Simulation summary

compound & space group & method & result \\
\hline
rhombohedral Au2 Pd1 Zn2 & R-3m & r2SCAN meta-GGA & interband ε2 (0.5 eV) 72; interband ε2 (0.75 eV) 48; interband ε2 (1 eV) 28; interband ε2 (1.25 eV) 21; interband ε2 (1.5 eV) 17; interband ε2 (2 eV) 11 \\
hexagonal Ca3 In1 & P6_3/mmc & r2SCAN meta-GGA & interband ε2 (0.5 eV) 29; interband ε2 (0.75 eV) 23; interband ε2 (1 eV) 29; interband ε2 (1.25 eV) 36; interband ε2 (1.5 eV) 32; interband ε2 (2 eV) 8.8 \\
orthorhombic Ru1 Sc1 Zr2 & Imm2 & r2SCAN meta-GGA & interband ε2 (0.5 eV) 48; interband ε2 (0.75 eV) 54; interband ε2 (1 eV) 32; interband ε2 (1.25 eV) 27; interband ε2 (1.5 eV) 27; interband ε2 (2 eV) 25 \\
LaYPdCu & Amm2 & r2SCAN meta-GGA & interband ε2 (0.5 eV) 73; interband ε2 (0.75 eV) 57; interband ε2 (1 eV) 33; interband ε2 (1.25 eV) 22; interband ε2 (1.5 eV) 16; interband ε2 (2 eV) 14 \\
tetragonal Au1 La1 Pt1 Si2 & P4/nmm & r2SCAN meta-GGA & interband ε2 (0.5 eV) 45; interband ε2 (0.75 eV) 27; interband ε2 (1 eV) 16; interband ε2 (1.25 eV) 16; interband ε2 (1.5 eV) 13; interband ε2 (2 eV) 15 \\
monoclinic Sc5 Se6 Y1 & C2/m & r2SCAN meta-GGA & interband ε2 (0.5 eV) 17; interband ε2 (0.75 eV) 5.2; interband ε2 (1 eV) 3.3; interband ε2 (1.25 eV) 2.6; interband ε2 (1.5 eV) 2.6; interband ε2 (2 eV) 2.1 \\
monoclinic Au5 Mg4 Pd1 & C2/m & r2SCAN meta-GGA & interband ε2 (0.5 eV) 114; interband ε2 (0.75 eV) 60; interband ε2 (1 eV) 40; interband ε2 (1.25 eV) 24; interband ε2 (1.5 eV) 19; interband ε2 (2 eV) 11 \\
TiTaInC & P-3m1 & r2SCAN meta-GGA & interband ε2 (3 eV) 17; interband ε2 (5 eV) 13 \\
triclinic Ge1 Pt5 & P-1 & r2SCAN meta-GGA & interband ε2 (0.5 eV) 100; interband ε2 (0.75 eV) 55; interband ε2 (1 eV) 45; interband ε2 (1.25 eV) 38; interband ε2 (1.5 eV) 31; interband ε2 (2 eV) 22 \\
hexagonal Ba2 Rh12 Si7 & P-6 & r2SCAN meta-GGA & interband ε2 (0.5 eV) 71; interband ε2 (0.75 eV) 44; interband ε2 (1 eV) 40; interband ε2 (1.25 eV) 37; interband ε2 (1.5 eV) 29; interband ε2 (2 eV) 22 \\
Sr3Pd4Zn2 & C2/m & r2SCAN meta-GGA & interband ε2 (0.5 eV) 73; interband ε2 (0.75 eV) 39; interband ε2 (1 eV) 22; interband ε2 (1.25 eV) 15; interband ε2 (1.5 eV) 11; interband ε2 (2 eV) 8.6 \\
hexagonal S4 Ti3 & P6_3/m & r2SCAN meta-GGA & interband ε2 (0.5 eV) 38; interband ε2 (0.75 eV) 32; interband ε2 (1 eV) 33; interband ε2 (1.25 eV) 19; interband ε2 (1.5 eV) 9.9; interband ε2 (2 eV) 8.9 \\
Ta5W3 & P4/mmm & r2SCAN meta-GGA & interband ε2 (0.5 eV) 47; interband ε2 (0.75 eV) 43; interband ε2 (1 eV) 29; interband ε2 (1.25 eV) 15; interband ε2 (1.5 eV) 15; interband ε2 (2 eV) 19 \\
monoclinic Pd3 Rh1 Te8 & C2/m & r2SCAN+rVV10 & interband ε2 (0.5 eV) 85; interband ε2 (0.75 eV) 61; interband ε2 (1 eV) 44; interband ε2 (1.25 eV) 38; interband ε2 (1.5 eV) 33; interband ε2 (2 eV) 24 \\
orthorhombic Pt1 Si2 Y1 & Immm & r2SCAN meta-GGA & interband ε2 (0.5 eV) 33; interband ε2 (0.75 eV) 24; interband ε2 (1 eV) 23; interband ε2 (1.25 eV) 15; interband ε2 (1.5 eV) 16; interband ε2 (2 eV) 16 \\
hexagonal Ir3 Nb1 & P6_3/mmc & r2SCAN meta-GGA & interband ε2 (0.5 eV) 33; interband ε2 (0.75 eV) 26; interband ε2 (1 eV) 26; interband ε2 (1.25 eV) 20; interband ε2 (1.5 eV) 26; interband ε2 (2 eV) 30 \\
tetragonal Si1 Ta1 V1 & P4/nmm & r2SCAN meta-GGA & interband ε2 (3 eV) 19; interband ε2 (5 eV) 8.4 \\
NiAu2Zn2 & C2/m & r2SCAN meta-GGA & interband ε2 (0.5 eV) 36; interband ε2 (0.75 eV) 23; interband ε2 (1 eV) 18; interband ε2 (1.25 eV) 18; interband ε2 (1.5 eV) 20; interband ε2 (2 eV) 20 \\
monoclinic Ag1 Au4 Hf1 & C2/m & r2SCAN meta-GGA & interband ε2 (0.5 eV) 50; interband ε2 (0.75 eV) 27; interband ε2 (1 eV) 17; interband ε2 (1.25 eV) 13; interband ε2 (1.5 eV) 12; interband ε2 (2 eV) 13 \\
Hf3PdPt12 & P4/mmm & r2SCAN meta-GGA & interband ε2 (0.5 eV) 54; interband ε2 (0.75 eV) 35; interband ε2 (1 eV) 32; interband ε2 (1.25 eV) 28; interband ε2 (1.5 eV) 26; interband ε2 (2 eV) 35 \\
orthorhombic Ca8 Si11 & Imm2 & r2SCAN meta-GGA & interband ε2 (0.5 eV) 31; interband ε2 (0.75 eV) 23; interband ε2 (1 eV) 15; interband ε2 (1.25 eV) 14; interband ε2 (1.5 eV) 11; interband ε2 (2 eV) 11 \\
Ca2PdAuAl4 & Amm2 & r2SCAN meta-GGA & interband ε2 (3 eV) 14; interband ε2 (5 eV) 4.4 \\
tetragonal Ga6 Pd1 Sr1 & P4/mmm & r2SCAN meta-GGA & interband ε2 (3 eV) 15; interband ε2 (5 eV) 5.8 \\
tetragonal Lu1 Ni4 P2 & P4_2/mnm & r2SCAN meta-GGA & interband ε2 (0.5 eV) 112; interband ε2 (0.75 eV) 55; interband ε2 (1 eV) 33; interband ε2 (1.25 eV) 24; interband ε2 (1.5 eV) 20; interband ε2 (2 eV) 13 \\
cubic C1 Y6 Zn23 & Fm-3m & r2SCAN meta-GGA & interband ε2 (3 eV) 18; interband ε2 (5 eV) 5.6 \\
monoclinic Mg2 N6 Nb3 Ta1 & C2/m & r2SCAN meta-GGA & interband ε2 (3 eV) 5.7; interband ε2 (5 eV) 4.5 \\
tetragonal Au1 Ir1 Sc2 & P4/mmm & r2SCAN meta-GGA & interband ε2 (3 eV) 7.1; interband ε2 (5 eV) 13 \\
tetragonal Mo4 Pd1 V5 & P4/mmm & r2SCAN meta-GGA & interband ε2 (3 eV) 23; interband ε2 (5 eV) 14 \\
monoclinic Al2 Cu1 Zn6 & C2/m & r2SCAN meta-GGA & interband ε2 (0.5 eV) 84; interband ε2 (0.75 eV) 65; interband ε2 (1 eV) 63; interband ε2 (1.25 eV) 58; interband ε2 (1.5 eV) 49; interband ε2 (2 eV) 38 \\
GaZr4N3 & P63/mmc & r2SCAN meta-GGA & interband ε2 (3 eV) 8.2; interband ε2 (5 eV) 6.0 \\
orthorhombic Fe2 Si7 U3 & Cmmm & r2SCAN meta-GGA & interband ε2 (0.5 eV) 41; interband ε2 (0.75 eV) 35; interband ε2 (1 eV) 39; interband ε2 (1.25 eV) 34; interband ε2 (1.5 eV) 26; interband ε2 (2 eV) 26 \\
Zr2NiZn16 & R3m & r2SCAN meta-GGA & interband ε2 (0.5 eV) 81; interband ε2 (0.75 eV) 57; interband ε2 (1 eV) 35; interband ε2 (1.25 eV) 26; interband ε2 (1.5 eV) 24; interband ε2 (2 eV) 21 \\